According to r²SCAN, tetragonal Be<sub>2</sub>TeSe (space group P-4m2) (calculated at 600 K) has an a-axis lattice thermal conductivity of a single 100 nm grain of 13 W/m-K, an intragranular κ<sub>lat</sub> along the b axis (grain size 100 nm) of 13 W/m-K and a c-axis κ<sub>ph</sub> within one 100 nm crystallite of 9.8 W/m-K.
At the r2SCAN+rVV10 level, Rb3TlNp2S6 (space group C2/m) shows a volume per atom of 29.0 Å³ per atom.